Computed values

rhombohedral Nb3Co8Al in R3m, rhombohedral / PBE / unit cell volume (hexagonal axes, 36 atoms) 449.2 Å³
orthorhombic LaAsTe3 in Pna21, orthorhombic / r2SCAN / unit cell volume (Z = 4) 661.4 Å³
orthorhombic Cu2MnSnS4 in Fmm2, orthorhombic / PET-OMat-S (machine-learned potential) / unit cell volume 658.5 Å³ / number of formula units Z 4
hexagonal Zr6BSnSi in P-62c, hexagonal / PET-OMat-S (machine-learned potential) / unit cell volume 356.5 Å³ / number of atoms in the cell 18 / volume per atom 19.81 Å³
orthorhombic AlB5P6 in Amm2, orthorhombic / PBE+D3(BJ) / unit cell volume (24 atoms) 392.0 Å³
orthorhombic RbBaP in Pnma, orthorhombic / r²SCAN+rVV10 / unit cell volume 431.6 Å³ / number of formula units Z 4
Li3Sr2IrO6 in P-1 / r2SCAN / unit cell volume (12 atoms) 149.8 Å³
tetragonal MnSn2 in I4/mmm, tetragonal / MS-B86bl (remark: not the ground state) / unit cell volume 132.9 Å³ / number of atoms in the cell 6
triclinic As8S14 in P-1, triclinic / r²SCAN+D4 / unit cell volume 544.1 Å³ / number of atoms in the cell 22
cubic TiCu7 in Fm-3m, cubic / MS-B86bl / unit cell volume (Z = 4) 391.5 Å³ / volume per atom 12.23 Å³
LiGeF3 in R3m / PBEsol / unit cell volume (hexagonal axes, Z = 3) 199.4 Å³
Au2CdInSn in P-6m2 / MACE-MPA-0 (machine-learned potential) / unit cell volume 241.6 Å³ / number of formula units Z 2
tetragonal Zn2STe in I-42d, tetragonal / HSE06 / unit cell volume 385.7 Å³ / number of atoms in the cell 16
monoclinic NaLaGeSe4 in P21, monoclinic / r²SCAN+rVV10 / unit cell volume (14 atoms) 380.1 Å³ / volume per atom 27.15 Å³
tetragonal MnGaRuO6 in P42nm, tetragonal / r2SCAN / unit cell volume 178.7 Å³ / number of formula units Z 2
monoclinic Ba2P7Cl in P21/m, monoclinic / r²SCAN+rVV10 / unit cell volume 504.8 Å³ / number of formula units Z 2
tetragonal Cs2O in I41/amd, tetragonal / PBEsol / unit cell volume 436.6 Å³ / number of formula units Z 4 / volume per atom 36.38 Å³
orthorhombic CsAuS in Cmcm, orthorhombic / PBEsol+D3(BJ) / unit cell volume 356.5 Å³ / number of formula units Z 4 / volume per atom 29.71 Å³
cubic LiCo2Ge in Fm-3m, cubic / HSE06 / unit cell volume (Z = 4) 167.6 Å³ / volume per atom 10.48 Å³
trigonal Li6Ti2CrF18 in P-3m1, trigonal / PBE+U / unit cell volume (Z = 1) 298.6 Å³ / volume per atom 11.06 Å³
tetragonal CaAgSbO4 in I-4, tetragonal / vdW-DF-cx (remark: doubtful: it relaxed to a cell whose proportions differ from the given one's by over 8%) / unit cell volume 259.3 Å³ / number of atoms in the cell 14
monoclinic TiZn2Ge in C2/m, monoclinic / r²SCAN+D3(BJ)-ATM / unit cell volume (Z = 2) 116.1 Å³
SrCd2PSb in P3m1 / PBEsol / unit cell volume 132.1 Å³ / number of atoms in the cell 5
K3LiI4 in Pm-3m / PBE / unit cell volume (8 atoms) 339.8 Å³